| compound | space group | theory | remark | total magnetic moment per formula unit [μB] |
|---|---|---|---|---|
| PtCuF6 | R-3 | DFT-PBEsol | another spin order may be lower | 1.00 |